First-principles data

At the r2SCAN+U level, As2 Co7 O12 (space group Imma) shows an electron DOS mass m_de of 0.41 m_0, an effective DOS N_c (T = 300 K) of 6.5e+18 cm⁻³, a splitting between the lowest CB and the next like-spin CB of 0.82 eV, an effective hole mass of 16 m_0, a valence band DOS mass of 9.2 m_0 and an effective density of states in the valence band at room temperature of 7e+20 cm⁻³. According to r2SCAN meta-GGA, CuAl2-type Ta2Ni has a Ta RMS displacement per axis at 298 K of 0.063 Å and a Ni RMS displacement per axis at 298 K of 0.060 Å.